Calculated properties

Crystal, Symmetry, Method, Remark, Result
MgGeAl2In2S8, Cm, MACE-MPA-0 (machine-learned potential), -, volume of the conventional unit cell 601.7 Å³; number of atoms in the cell 28
intermetallic NbV2In, Fm-3m, r²SCAN, -, volume of the conventional unit cell 271.0 Å³; number of atoms in the cell 16
strontium bismuth titanium oxide SrBiTi2O6, Fm-3m, r²SCAN, -, volume of the conventional unit cell (40 atoms) 482.0 Å³; volume per atom 12.05 Å³
intermetallic Ta4Co5, I4/mmm, r²SCAN, -, volume of the conventional unit cell (Z = 2) 242.5 Å³; volume per atom 13.47 Å³
Y2Pt2PSb, R3m, MACE-MPA-0 (machine-learned potential), -, volume of the conventional unit cell (hexagonal axes) 404.0 Å³; number of atoms in the cell 18
Ti2O3(TeO3), P2_1, r²SCAN+rVV10, -, volume of the conventional unit cell 216.9 Å³; number of formula units Z 2; volume per atom 12.05 Å³
intermetallic Sr2InAu3Sn4, P-4m2, r²SCAN, -, volume of the conventional unit cell 257.7 Å³; number of formula units Z 1
Pd2BiSn, P-6m2, vdW-DF-cx, -, volume of the conventional unit cell (4 atoms) 84.01 Å³
SnGe3S4, P3m1, r²SCAN+rVV10, doubtful: it relaxed to a cell whose proportions differ from the given one's by over 8%, volume of the conventional unit cell 197.7 Å³; number of formula units Z 1; volume per atom 24.72 Å³
scandium lutetium oxide ScLuO3, R-3, GGA-PBE, -, "volume of the conventional unit cell (hexagonal axes, Z = 6) 388.4 Å³; volume per atom 12.95 Å³"
lithium iron oxide Li2FeO2, C2/m, HSE, -, volume of the conventional unit cell (Z = 2) 89.30 Å³
rubidium nickel gold oxide Rb5Ni2Au3O10, P1, r²SCAN+U, -, volume of the conventional unit cell (Z = 1) 437.0 Å³
Ga2AlAsSb2, P3m1, PET-OMat-S (machine-learned potential), -, volume of the conventional unit cell (6 atoms) 166.6 Å³
intermetallic NiRh, C2, r²SCAN, -, volume of the conventional unit cell (12 atoms) 148.9 Å³
CaAgFeF6, R-3, r²SCAN, -, volume of the conventional unit cell (hexagonal axes) 835.9 Å³; number of atoms in the cell 54; volume per atom 15.48 Å³
cesium copper aluminum silicide CsCuAl3Si, P4/nmm, r²SCAN+rVV10, -, volume of the conventional unit cell (Z = 2) 258.2 Å³